First-principles data

Within r²SCAN+rVV10, Bi2AlS4Br (C2/m) is found to have an energy above the convex hull of 17 meV/atom, a cohesive energy E_c of 3.59 eV per atom, a ρ of 5.71 g cm⁻³ and a heat of formation with spin-orbit effects included of -0.687 eV per atom.
AcBr3 (P63/m) was studied in r²SCAN+rVV10, where its energy above the convex hull equals 0.0 meV/atom, its cohesive energy E_c equals 4.46 eV per atom, its ρ equals 5.82 g cm⁻³ and its heat of formation with spin-orbit effects included equals -2.385 eV per atom. Measurements on it find a density of 5.85 g/cm³ (298 K).
Within r²SCAN, AuScO2 (P63/mmc) is found to have an energy above the convex hull of 17 meV/atom, a cohesive energy E_c of 5.71 eV per atom, a ρ of 8.24 g cm⁻³ and a heat of formation with spin-orbit effects included of -2.422 eV per atom.
Cs2TlInBr6 (P21/c) was studied in r²SCAN+rVV10, where its energy above the convex hull equals 23 meV/atom, its cohesive energy E_c equals 3.00 eV per atom, its ρ equals 4.69 g cm⁻³ and its heat of formation with spin-orbit effects included equals -1.434 eV per atom.
CuV2Te2O10 (P-1) was studied in r²SCAN+U, where its energy above the convex hull equals 0.0 meV/atom, its ρ equals 5.39 g cm⁻³ and its heat of formation with spin-orbit effects included equals -1.651 eV per atom.
HgTe (Pnma) was studied in r²SCAN+rVV10, where its energy above the convex hull equals 20 meV/atom, its cohesive energy E_c equals 1.76 eV per atom, its ρ equals 8.27 g cm⁻³ and its heat of formation with spin-orbit effects included equals -0.155 eV per atom. Experiment gives HgTe (F-43m) a cohesive energy of 1.65 eV per atom and a formation enthalpy of -33.9 kJ/mol (298 K). Experiment gives HgTe (zincblende, F-43m) a density of 8.12 g/cm³ (300 K).
TlPdPaSe3 (Cmcm) was studied in r²SCAN+rVV10, where its energy above the convex hull equals 0.0 meV/atom, its cohesive energy E_c equals 4.74 eV per atom, its ρ equals 8.53 g cm⁻³ and its heat of formation with spin-orbit effects included equals -1.097 eV per atom.
Within r²SCAN, UCoH6 (R-3m) is found to have an energy above the convex hull of 0.0 meV/atom, a cohesive energy E_c of 3.31 eV per atom, a ρ of 8.11 g cm⁻³ and a heat of formation with spin-orbit effects included of -0.274 eV per atom.
Within r²SCAN+U, NiTi(PO4)2 (P21/m) is found to have an energy above the convex hull of 32 meV/atom and a ρ of 3.59 g cm⁻³.
Within r²SCAN+rVV10, CsPbGaSe3 (Cmcm) is found to have an energy above the convex hull of 73 meV/atom, a cohesive energy E_c of 3.44 eV per atom, a ρ of 5.51 g cm⁻³ and a heat of formation with spin-orbit effects included of -0.900 eV per atom.
Within r²SCAN, KPbGaF6 (P312) is found to have an energy above the convex hull of 65 meV/atom, a cohesive energy E_c of 4.12 eV per atom, a ρ of 4.48 g cm⁻³ and a heat of formation with spin-orbit effects included of -2.771 eV per atom.
NaHgBrF2 (P21/m) was studied in r²SCAN+rVV10, where its energy above the convex hull equals 47 meV/atom, its cohesive energy E_c equals 2.83 eV per atom, its ρ equals 5.88 g cm⁻³ and its heat of formation with spin-orbit effects included equals -1.799 eV per atom.
Within r²SCAN+rVV10, C8H16CuN2O5 (Pmmn) is found to have an energy above the convex hull of 181 meV/atom, a cohesive energy E_c of 4.38 eV per atom and a ρ of 1.90 g cm⁻³.
Pb3Y2Sn3S12 (Pmc21) was studied in r²SCAN, where its energy above the convex hull equals 7 meV/atom, its cohesive energy E_c equals 4.12 eV per atom, its ρ equals 5.51 g cm⁻³ and its heat of formation with spin-orbit effects included equals -0.982 eV per atom. In the lab, it shows a density of 5.6622 g/cm³ (orthorhombic, calculated from X-ray cell).
Cs2TcI6 (Fm-3m) was studied in r²SCAN+rVV10, where its energy above the convex hull equals 0.0 meV/atom, its cohesive energy E_c equals 2.88 eV per atom, its ρ equals 5.06 g cm⁻³ and its heat of formation with spin-orbit effects included equals -0.989 eV per atom.
Within r²SCAN+rVV10, Rb2EuCdBi2 (P-4m2) is found to have an energy above the convex hull of 0.0 meV/atom, a cohesive energy E_c of 2.42 eV per atom, a ρ of 6.05 g cm⁻³ and a heat of formation with spin-orbit effects included of -0.671 eV per atom.
Within r²SCAN+rVV10, Cs3Ge2Br9 (P3m1) is found to have an energy above the convex hull of 0.0 meV/atom, a cohesive energy E_c of 2.99 eV per atom and a ρ of 4.48 g cm⁻³.
Within r²SCAN, Mn(BH4)2 (I41/acd) is found to have an energy above the convex hull of 2 meV/atom, a cohesive energy E_c of 3.24 eV per atom and a ρ of 1.59 g cm⁻³.
Cs2RbAg3Bi2 (R-3m) was studied in r²SCAN+rVV10, where its energy above the convex hull equals 40 meV/atom, its cohesive energy E_c equals 2.42 eV per atom, its ρ equals 6.19 g cm⁻³ and its heat of formation with spin-orbit effects included equals -0.287 eV per atom.
Within r²SCAN+rVV10, C19H13N5O2 (Cc) is found to have an energy above the convex hull of 250 meV/atom, a cohesive energy E_c of 5.34 eV per atom and a ρ of 1.44 g cm⁻³.
Within r²SCAN+rVV10, SbPCl4F6 (P4/n) is found to have an energy above the convex hull of 136 meV/atom, a cohesive energy E_c of 3.30 eV per atom, a ρ of 2.98 g cm⁻³ and a heat of formation with spin-orbit effects included of -1.889 eV per atom.
Within r²SCAN+rVV10, Rb5Nb2S4Br9 (Immm) is found to have an energy above the convex hull of 0.0 meV/atom, a cohesive energy E_c of 3.68 eV per atom and a ρ of 3.96 g cm⁻³.
Cs2MgMnH6 (P-3m1) was studied in r²SCAN, where its energy above the convex hull equals 7 meV/atom, its cohesive energy E_c equals 2.30 eV per atom and its ρ equals 3.41 g cm⁻³.
Within r²SCAN, Li3MnH7 (Cm) is found to have an energy above the convex hull of 44 meV/atom, a cohesive energy E_c of 2.44 eV per atom and a ρ of 1.74 g cm⁻³.
Within r²SCAN+rVV10, CsPaOS2 (P21/m) is found to have an energy above the convex hull of 39 meV/atom, a cohesive energy E_c of 5.65 eV per atom, a ρ of 5.01 g cm⁻³ and a heat of formation with spin-orbit effects included of -2.331 eV per atom.
Within r²SCAN, Li3Zr4F19 (P-1) is found to have an energy above the convex hull of 21 meV/atom, a cohesive energy E_c of 5.54 eV per atom and a ρ of 3.61 g cm⁻³.
RbTlS5 (Cm) was studied in r²SCAN+rVV10, where its energy above the convex hull equals 19 meV/atom, its cohesive energy E_c equals 3.10 eV per atom, its ρ equals 3.94 g cm⁻³ and its heat of formation with spin-orbit effects included equals -0.432 eV per atom.
Within r²SCAN+rVV10, Cs2PdBr4 (P4/mmm) is found to have an energy above the convex hull of 21 meV/atom, a cohesive energy E_c of 3.07 eV per atom and a ρ of 4.03 g cm⁻³.
Within r²SCAN, AgPaV2O8 (P-3m1) is found to have an energy above the convex hull of 41 meV/atom, a cohesive energy E_c of 6.03 eV per atom, a ρ of 4.92 g cm⁻³ and a heat of formation with spin-orbit effects included of -2.594 eV per atom.
Within r²SCAN+rVV10, YI2 (R3m) is found to have an energy above the convex hull of 0.0 meV/atom, a cohesive energy E_c of 3.91 eV per atom, a ρ of 5.29 g cm⁻³ and a heat of formation with spin-orbit effects included of -1.477 eV per atom.
Within r²SCAN, NaBiWTeO8 (I-4) is found to have an energy above the convex hull of 36 meV/atom, a cohesive energy E_c of 4.71 eV per atom, a ρ of 6.96 g cm⁻³ and a heat of formation with spin-orbit effects included of -1.622 eV per atom.
Within r²SCAN+rVV10, LiAgCu2Br4 (I-42m) is found to have an energy above the convex hull of 57 meV/atom, a cohesive energy E_c of 3.04 eV per atom and a ρ of 4.79 g cm⁻³.